First-principles data

Crystal & Space group & Case & Theory & Incompressibility [GPa] \\
\hline
Ga$_{2}$Cu$_{2}$ScCa & P$\bar{3}$m1 & - & MACE-MPA-0 (machine-learned potential) & 54 \\
Ti5Ga3 & P63/mcm & no spin & r2SCAN & 127 \\
Ir$_{3}$Mo & P6$_{3}$/mmc & - & r2SCAN & 366 \\
Cu$_{2}$V & Cmcm & - & MACE-MPA-0 (machine-learned potential) & 140 \\